First-principles data

Q: What does DFT (r2SCAN) give for a self-trapped hole (STH) in AlV₃O₉ [C2/c, No. 15]?
A: The energy gain of the trapped state over the delocalized state is 0.43 eV, the level position above the VBM is 1.08 eV, the lattice distortion energy is 0.65 eV and the activation energy for hopping is 0.17 eV.

Q: What does DFT (r2SCAN) give for MgPd2 [C2/m]?
A: The reflectivity at 450 nm is 56 %, the reflectivity at 550 nm is 60 %, the reflectivity at 633 nm is 63 % and the reflectivity at 650 nm is 62 %.

Task: estimate the hybrid DFT (HSE06) result for Ga on Al's site next to Ga on Al's site in theta-Al2O3 [C2/m] (remark: some electrons of Ga_Al–Ga_Al(-2) may be the host's own; the host may rearrange around Ga_Al–Ga_Al(-2)).
Answer: pair binding energy (Ga_Al× + Ga_Al× + 2 e⁻ -> (Ga_Al–Ga_Al)′′, positive if bound) 0.10 eV

Task: estimate the r2SCAN + spin-orbit coupling result for holes in the valence band of CuAuTeSe₃ [P2₁/m, No. 11] (remark: The undoped crystal's own electrons and holes change the coefficient by 10 μV/K or more up to 10¹⁹ per cm³ at 300 K, up to 10²⁰ at 600 K and up to 10²⁰ at 900 K, and the second set's often at heavier doping and lower temperature too. Those values, of which some even have their sign reversed, hang on the gap, and on giving electrons and holes the same relaxation time. r2SCAN usually makes a gap too narrow. HSE06 gives these bands a gap of 0.37 eV).
Answer: S (300 K, doping 1e+18 cm⁻³) 22 μV K⁻¹, S (300 K, doping 1e+19 cm⁻³) 143 μV K⁻¹ and S (300 K, doping 1e+20 cm⁻³) 90 μV K⁻¹

Task: estimate the r2SCAN+rVV10 result for AlGeBr₅ [Cc, No. 9].
Answer: Al-site Vzz -1.25 ×10²¹ V/m², asymmetry parameter of the electric field gradient at Al 0.70, Al quadrupolar coupling constant CQ (absolute value) 4.45 MHz, position of the highest-frequency peak in the aluminum NQR spectrum 1.24 MHz, Ge-site Vzz -19.8 ×10²¹ V/m² and asymmetry parameter of the electric field gradient at Ge 0.06

Q: What does r2SCAN+rVV10 give for ScSb₃Se₆ [R-3m, No. 166] (R3m order with 0% unlike pairs)?
A: The formation energy per atom is -0.68 eV/atom.

Q: What does rVV10 give for ordered GeS₀.₄Se₁.₂Te₀.₄ [P3m1, No. 156]?
A: The near-Fermi-level density of states (DOS, window half-width ≈ 0.4 eV) is 0.472 states/eV per atom.

Task: estimate the DFT (r2SCAN) result for Mg₈Pd₂Al [C2/m, No. 12].
Answer: mean Bader charge on magnesium atoms 1.34 e, mean Bader charge on palladium atoms -3.85 e and mean Bader charge on aluminum atoms -3.06 e

Q: What does DFT (r2SCAN) give for SrPdAuGe₂ [I-4m2, No. 119]?
A: The Sr-site Vzz is -0.99 ×10²¹ V/m², the asymmetry parameter of the electric field gradient at Sr is 0.00, the Sr quadrupolar coupling constant CQ (absolute value) is 7.28 MHz, the position of the highest-frequency peak in the strontium NQR spectrum is 1.21 MHz, the Pd-site Vzz is 2.20 ×10²¹ V/m² and the asymmetry parameter of the electric field gradient at Pd is 0.00.

Task: estimate the r2SCAN+rVV10 result for Tl₃TmBi₂Se₆ [C2/m, No. 12].
Answer: volume 28.9 Å3/atom

Q: What does r2SCAN+rVV10 give for K₃Na₂TlBr₆ [C2/m, No. 12]?
A: The per-atom electron population of the occupied K(3p) states is 6.0, the K 3p-band center vs. VBM (occupied states) is -12.40 eV, the per-atom electron population of the occupied Tl(6s) states is 1.9, the Tl 6s-band center vs. VBM (occupied states) is -3.28 eV, the per-atom electron population of the occupied Tl(6p) states is 0.9 and the per-atom electron population of the occupied Br(4p) states is 5.7.

Q: What does r2SCAN with HSE06 band edges give for Cd vacancy in MgCd7O8 [P3m1] (site 3d at 0.5 0.5 0.99, in the growth that favours it most)?
A: The ΔEf(q = +4) with the Fermi energy at the VBM is 3.52 eV, the ΔEf(q = +2) with the Fermi energy at the VBM is 2.99 eV, the ΔEf(q = +1) with the Fermi energy at the VBM is 3.65 eV, the ΔEf(q = -1) with the Fermi energy at the VBM is 4.92 eV and the ΔEf(q = -2) with the Fermi energy at the VBM is 6.20 eV.

Q: What does r2SCAN + spin-orbit coupling give for holes in the valence band of ordered PbZr₀.₅Ti₀.₅O₃ [Cm, No. 8]?
A: The S (300 K, doping 1e+18 cm⁻³) is 451 μV K⁻¹, the S (300 K, doping 1e+19 cm⁻³) is 256 μV K⁻¹, the S (300 K, doping 1e+20 cm⁻³) is 97 μV K⁻¹ and the S (300 K, doping 1e+21 cm⁻³) is 61 μV K⁻¹.

Task: estimate the r2SCAN+U result for Mg₃Mn₂O₈ [Cmce, No. 64].
Answer: pressure derivative of the band gap 14.4 meV/GPa, theoretical volumetric deformation potential of the energy gap -1.75 eV, theoretical direct-gap volume deformation potential aV -1.71 eV, logarithmic volume derivative of the magnetic moment 0.16 and K 121 GPa

Task: estimate the r2SCAN+rVV10 result for BiSc₃F₆ [Cmcm, No. 63] (remark: the magnetic order is undecided).
Answer: net spin moment 0.00 μ_B/atom

Task: estimate the DFT (r2SCAN) result for HfNiRhIr [Pmmm, No. 47].
Answer: Hf 5d PDOS at EF (states/eV/Hf atom) 0.23, Ni 3d PDOS at EF (states/eV/Ni atom) 0.80, Rh 4d PDOS at EF (states/eV/Rh atom) 0.85 and Ir 5d PDOS at EF (states/eV/Ir atom) 0.86

Q: What does r2SCAN+SOC give for Ca2RhO4 [I4/mmm]?
A: The near-Fermi-level density of states (DOS, window half-width ≈ 0.2 eV) is 0.288 states/eV per atom, the maximum local spin moment is 0.639 μB and the largest single-atom μ_orb (magnitude) is 0.042 μB.

Q: What does r2SCAN+rVV10 give for Ba₅Sb₂ [C2/c, No. 15]?
A: The energy above the hull (EAH) is 25 meV atom⁻¹, the cohesive energy per atom is 3.33 eV/atom, the theoretical density is 4.66 g/cm3 and the formation energy with SOC is -0.939 eV/atom.

Q: What does hybrid DFT (HSE06) give for TaTcIrAl [F-43m, No. 216]?
A: The theoretical band gap is 0.31 eV.

Task: estimate the r2SCAN+rVV10 result for C₁₄H₁₄Cl₂N₂OZn [P-1, No. 2].
Answer: conduction-band effective mass at 12° from the a axis 7.9 m₀, electron effective mass along a direction 20° from [01−1] 10 m₀ and electron effective mass along a direction 10° from [011] 44 m₀

Q: What does OFR2 give for Sc2CoAl8 [P4/mmm]?
A: The near-Fermi-level density of states (DOS, window half-width ≈ 0.4 eV) is 0.332 states/eV per atom.

Q: What does DFT-PBEsol give for LaAsO₄ [I4₁/amd, No. 141] (-3% biaxial strain in the (001) plane, other dimensions held)?
A: The direction-averaged in-plane stress σip (positive for tension) is -8.952 GPa.

Task: estimate the DFT (r2SCAN) result for YCuAu [Cmcm, No. 63].
Answer: L* value 73, a* (CIELAB colour) -2, color parameter b* -3 and CIELAB chroma 3

Task: estimate the DFT (r2SCAN) result for ordered Mg₀.₂₅Zn₀.₇₅O [P6₃mc, No. 186].
Answer: volume 11.8 Å3/atom

Task: estimate the r2SCAN+rVV10 with HSE06 band edges result for In vacancy in In4AsP3 [Amm2] (site 2a at 0 0 0) (remark: further charges may be stable).
Answer: ZPL (h⁺ capture at q = -3) 0.75 eV, lattice relaxation energy for hole capture by the -3 charge state 0.10 eV, PL band maximum ħω_max for radiative capture of a VBM hole in charge state -3 0.64 eV and PL FWHM (300 K, hole capture, initial charge -3) 0.17 eV

Q: What does r2SCAN+rVV10 give for CsAgPSe₃ [P2₁/c, No. 14]?
A: The C46 is 2.6 GPa.

Q: What does DFT (r2SCAN) give for La₅Ir₂Cu [I4/mcm, No. 140]?
A: The maximum ρλ over the transport axes is 23.8 ×10⁻¹⁶ Ω m² and the transport spin polarization is 4 %.

Task: estimate the DFT (r2SCAN) result for NaGaTe₂ [Pna2₁, No. 33].
Answer: ε∞ 6.00, min. optical phonon freq. (Γ point) 30 cm⁻¹, max. Gamma-point phonon frequency (incl. LO/TO splitting) 238 cm⁻¹ and mean infrared-active phonon frequency 136 cm⁻¹

Task: estimate the r2SCAN with HSE06 band edges result for an O atom occupying a F lattice site (O_F) in AgSbF₆ [Ia-3, No. 206] (in the growth that favours it most) (remark: further charges may be stable).
Answer: ΔEf(q = -1) with the Fermi energy at the VBM 3.25 eV

Q: What does DFT (r2SCAN) give for VWNi₆ [Pmm2, No. 25]?
A: The density of states at the Fermi level is 0.66 per eV per atom.

Q: What does DFT (r2SCAN) give for Zr₄NbC₃N₂ [R-3m, No. 166]?
A: The theoretical density is 7.044 g/cm3, the average nearest-neighbor distance is 2.299 Å, the lattice parameter along the a axis is 3.266 Å, the c is 39.95 Å and the mean distance d_avg of the 6 nearest atoms from the Zr site is 2.316 Å.

Q: What does vdW-DF3-opt2 give for 1T-PtS₂ [P-3m1, No. 164] (+1.12% shear strain between [1-100] and [0001]) (remark: doubtful: it relaxed to a cell whose proportions differ from the given one's by over 8%)?
A: The energy difference ΔE with respect to the unstrained lattice is 0.277 meV atom⁻¹ and the shear stress is 0.446 GPa.